Q: What does r2SCAN+SOC give for monoclinic P1 Sr1 Zn1 (C2/m)?
A: The average volume per atom is 24 Å3/atom.

Task: estimate the r2SCAN+rVV10 with HSE06 band edges result for the TaB2(10-11)/As2S3(010) interface (remark: this method failed a lab check: a barrier's change between two metals on one substrate).
Answer: Schottky barrier Φ_n 1.30 eV and Schottky barrier Φ_p 1.40 eV

Task: estimate the DFT-PBEsol result for the (100) monoclinic B2 Ba2 Cd1 O6 surface (C2/m) (film 4.2 angstroms in thickness).
Answer: conduction band minimum below the vacuum level 1.7 eV

Q: What does DFT (r2SCAN) give for a-P2Zr2O9/4H-SiC (remark: a learned potential made the glass)?
A: The gate dielectric density is 3.295 g/cc and the insulator's high-frequency relative permittivity ε_∞ is 2.894.

Task: estimate the r2SCAN+rVV10 result for monoclinic Ba5 Cr1 N5 (C2/m) (at 600 kelvin).
Answer: phonon thermal conductivity along the a axis 1.9 W/(m·K), lattice thermal conductivity along [010] 1.7 W/(m·K) and κ_L along c 0.80 W/(m·K)

Task: estimate the r2SCAN+rVV10 result for C12H12N2O2S2 (P-1).
Answer: energy above the hull (EAH) 200 meV atom⁻¹, crystal binding energy relative to isolated atoms 4.89 eV atom⁻¹ and theoretical density 1.59 g/cc

Task: estimate the r2SCAN+rVV10 result for tetragonal Ge1 Ni5 Se2 (I4/mmm).
Answer: shear modulus μ 44.4 GPa, Young modulus 108 GPa, Poisson's ratio ν 0.21, theoretical density 7.60 g/cc, modulus of hydrostatic compression 55.2 GPa and universal anisotropy index A^U 1.3

Task: estimate the DFT (r2SCAN) result for orthorhombic Si2 Sn2 Sr3 (Immm).
Answer: average Bader volume of Sr 21.6 Å³, average Bader volume of Sn 42.3 Å³ and average Bader volume of Si 29.2 Å³

Task: estimate the r2SCAN+U result for triclinic Cu9 Fe3 Mg8 O27 Sb4 (P1).
Answer: total magnetic moment per atom 0.1 μ_B/atom

Q: What does r2SCAN with HSE06 band edges give for N on Se's site in SrCuSbOSe2 (P21/m) (site 2e at 0.58 0.25 0.71, in the growth that favours it most)?
A: The energy of formation for net charge 0 with the electron chemical potential at the VBM is 3.03 eV and the energy of formation for net charge -1 with the electron chemical potential at the VBM is 3.09 eV.

Task: estimate the r2SCAN+rVV10 result for rhombohedral O1 Y3 (R-3c).
Answer: shear modulus μ 37 GPa and Young modulus 94 GPa

Task: estimate the DFT (r2SCAN) result for UNTe (P4/nmm).
Answer: B_0 40 GPa